DFT results

Q: What does DFT-r2SCAN give for Co3 Cu3 Ni1 (space group No. 107)?
A: The magnetic moment per atom is 0.86 μB per atom.

Task: estimate the HLE16 result for NiSnO3 (nickel(II) stannate) (space group No. 161) (remark: not the ground state).
Answer: magnetic moment per atom 0.40 μB per atom

Task: estimate the DFT-r2SCAN result for Mn2 Se4 Zn1 (space group No. 227).
Answer: magnetic moment per atom 1.14 μB per atom

Q: What does r2SCAN+rVV10 give for Bi15 Mo1 Sb16 Te48 (space group No. 8) (remark: the magnetic order is undecided)?
A: The magnetic moment per atom is 0.04 μB per atom.

Task: estimate the DFT-r2SCAN result for Co7 W1 (space group No. 225).
Answer: magnetic moment per atom 1.11 μB per atom

Task: estimate the DFT-PBEsol result for Co1 Ni5 O8 (space group No. 216) (+2% biaxial strain parallel to (111), zero out-of-plane strain) (remark: doubtful).
Answer: magnetic moment per atom 0.01 μB per atom

Q: What does r2SCAN+U give for Ba2 In1 O6 W1 (space group No. 139)?
A: The magnetic moment per atom is 0.00 μB per atom.

Q: What does DFT-r2SCAN give for Ac1 Cs2 Cu3 F12 (space group No. 166)?
A: The magnetic moment per atom is 0.22 μB per atom.

Q: What does DFT-r2SCAN give for Au1 Ba1 Gd1 S3 (space group No. 63)?
A: The magnetic moment per atom is 0.00 μB per atom.

Q: What does DFT-r2SCAN give for C2 K1 O6 Yb1 (space group No. 15)?
A: The magnetic moment per atom is 0.10 μB per atom.

Q: What does DFT-r2SCAN give for Au8 Ti1 Zn2 (space group No. 12)?
A: The magnetic moment per atom is 0.00 μB per atom.

Q: What does r2SCANh give for Co2SiO4 (dicobalt silicate) (space group No. 62)?
A: The magnetic moment per atom is 0.21 μB per atom.

Task: estimate the r2SCAN+U result for quadruple perovskite Cu3CdFe4O12.
Answer: magnetic moment per atom 0.45 μB per atom

Q: What does DFT-r2SCAN give for kyanite-type Al2GeO5?
A: The magnetic moment per atom is 0.00 μB per atom.

Task: estimate the MGGAC result for ilmenite-type MnNiO3 (space group R-3) (-2% biaxial strain in the (0001) plane).
Answer: magnetic moment per atom 0.20 μB per atom
As measured, unstrained MnNiO3 (ilmenite, R-3) has a saturation moment per atom of 0.14 μB (approximate, per formula unit).

Q: What does DFT-PBEsol give for Hf1 In1 Lu1 N1 (space group No. 186)?
A: The magnetic moment per atom is 0.00 μB per atom.

Task: estimate the DFT-r2SCAN result for Ca1 Nb2 O4 (space group No. 57).
Answer: magnetic moment per atom 0.00 μB per atom

Q: What does rVV10 give for Br4 Fe1 (space group No. 121)?
A: The magnetic moment per atom is 0.80 μB per atom.

Q: What does r2SCAN+U give for TiTa3(PO4)6 (space group P1)?
A: The magnetic moment per atom is 0.03 μB per atom.

Q: What does DFT-r2SCAN give for η-Hf3N2 (space group R-3m)?
A: The magnetic moment per atom is 0.00 μB per atom.

Task: estimate the r2SCAN+rVV10 result for Be1 S3 Si1 (space group No. 122).
Answer: magnetic moment per atom 0.00 μB per atom

Task: estimate the DFT-HSE06 result for Ga2 Ge1 O5 (space group No. 55).
Answer: magnetic moment per atom 0.00 μB per atom

Q: What does r2SCAN+rVV10 give for Ce2 Cl1 H2 I3 (space group No. 156)?
A: The magnetic moment per atom is 0.00 μB per atom.

Task: estimate the r2SCAN+rVV10 result for Al5 As3 Se3 (space group No. 25).
Answer: magnetic moment per atom 0.00 μB per atom